According to PBE, TiTaC2 [P4/mmm] has a unit cell volume of 42.89 Å³ and a number of formula units Z of 1. At the r²SCAN+rVV10 level, Th3La2N5 [I4/mmm] shows a unit cell volume of 351.8 Å³ and a number of formula units Z of 2. According to PBEsol, Cd2SSe [R3m] has a unit cell volume (hexagonal axes, 12 atoms) of 315.1 Å³. At the r2SCAN level, C54-titanium disilicide shows a cell volume V (Z = 8) of 335.2 Å³ and a volume per atom of 13.97 Å³. According to r2SCAN, YBCO-247 (Ba4Y2Cu7O15) has a conventional cell volume (56 atoms) of 746.5 Å³. According to r2SCAN, anti-ThCr2Si2-type BiEr2O2 has a unit cell volume of 204.2 Å³ and a number of formula units Z of 2. At the r2SCAN level, La2IrCuAs2O2 [P-4m2] shows a cell volume V of 146.0 Å³, a number of formula units Z of 1 and a volume per atom of 18.25 Å³. At the PBE level, Hg5S4Se [R3m] shows a cell volume (hexagonal axes, 30 atoms) of 846.3 Å³ and a volume per atom of 28.21 Å³. At the PBEsol level, Mo3Si5C8 [P3m1] shows a cell volume V (Z = 1) of 179.4 Å³. According to r2SCAN, LiB2C5N [Pnma] has a conventional cell volume (36 atoms) of 318.6 Å³. At the HSE06 level, VRbF3 [P6_3/mmc] shows a cell volume V (10 atoms) of 172.5 Å³. According to HSE06, Mo2InCsO8 [P-3m1] has a unit cell volume of 248.0 Å³, a number of atoms in the cell of 12 and a volume per atom of 20.67 Å³. At the r²SCAN+rVV10 level, BiLa3Te3 [R-3] shows a volume of the conventional unit cell (hexagonal axes, 42 atoms) of 1537 Å³. At the r2SCAN level, WSeBr [F-43m] shows a volume of the unit cell of 1073 Å³ and a number of formula units Z of 16. According to r2SCAN, BiScO3 [R32] has a unit-cell volume (hexagonal axes, Z = 6) of 419.8 Å³. At the r2SCAN level, In5HfSc6 [Immm] shows a unit cell volume (24 atoms) of 541.0 Å³. According to PBEsol, Hg5MgS2Te4 [P3m1] has a cell volume of 373.1 Å³ and a number of formula units Z of 1. At the r²SCAN+rVV10 level, InHg2CuS4 [Pmn2_1] shows a volume of the conventional unit cell (Z = 2) of 370.7 Å³ and a volume per atom of 23.17 Å³. According to SevenNet-0 (machine-learned potential), Zn2Sr [Cmmm] (remark: doubtful: the cell's symmetry or starting geometry may have kept it from a lower structure) has a volume of the unit cell (6 atoms) of 155.5 Å³. At the r2SCAN level, BaGa3Si [I4mm] shows a conventional cell volume (Z = 2) of 219.0 Å³ and a volume per atom of 21.90 Å³. According to PBE, AgBaTeF [P4/nmm] has a unit-cell volume (Z = 2) of 205.1 Å³. At the r2SCAN level, Sc4RhIn3 [P4/mmm] shows a cell volume (8 atoms) of 167.4 Å³. At the PBE level, Pt2GeSi [Pmn21] shows a volume of the conventional unit cell of 129.0 Å³, a number of formula units Z of 2 and a volume per atom of 16.12 Å³. According to PBE, LaVO4 (lanthanum orthovanadate) [I4_1/a] has a unit cell volume (Z = 4) of 329.0 Å³. At the r2SCAN level, Ni17MgY [R3m] shows a unit-cell volume (hexagonal axes, Z = 3) of 684.6 Å³ and a volume per atom of 12.01 Å³. At the OFR2 level, Ti2SiGe [P2/m] shows a cell volume (4 atoms) of 60.25 Å³. According to HSE06, ZnPtMg [F-43m] has a cell volume V of 225.4 Å³ and a number of atoms in the cell of 12. At the PBEsol+D3 level, InLaSr2Te4 [P2/m] shows a volume of the unit cell of 278.0 Å³ and a number of atoms in the cell of 8. According to PBE, CuAl2-type NiTa2 [I4/mcm] has a conventional cell volume of 189.0 Å³ and a number of formula units Z of 4. At the optB88-vdW level, Janus PtSSe (remark: doubtful: it relaxed to a cell whose proportions differ from the given one's by over 8%) shows a unit cell volume (3 atoms) of 61.49 Å³. According to N12, Mg2Zn2Al [P4/mbm] has a unit cell volume of 178.1 Å³, a number of formula units Z of 2 and a volume per atom of 17.81 Å³. According to PBE, MnKS2 [C2/c] has a cell volume (16 atoms) of 396.4 Å³.